optB86b-vdW run on Zr3PtAl3Si2 (P-62m) finished: unit cell volume (Z = 1) = 153.1 Å³
DFT (PBEsol) run on SrSn2Te3 (C2/m) (remark: doubtful: it relaxed to a cell whose proportions differ from the given one's by over 8%) finished: unit cell volume (Z = 2) = 396.7 Å³
DFT (r2SCAN) run on HgZn2PuO6 (P1) finished: unit cell volume (10 atoms) = 139.5 Å³
DFT (r2SCAN) run on BaCa2TiO5 (Immm) finished: cell volume V (18 atoms) = 248.6 Å³, volume per atom = 13.81 Å³
CHGNet 0.3.0 (machine-learned potential) run on Rh3NiAl6 (Amm2) finished: unit cell volume = 274.4 Å³, number of formula units Z = 2
GFN1-xTB (tight binding) run on In2PAs (Pmn21) finished: unit cell volume = 218.0 Å³, number of formula units Z = 2
DFT (r2SCAN) run on L12-ordered CrPt3 finished: volume of the conventional unit cell = 59.60 Å³, number of atoms in the cell = 4
DFT (r2SCAN) run on Zn2Mn2GeO8 (C2/m) finished: cell volume V (Z = 2) = 271.2 Å³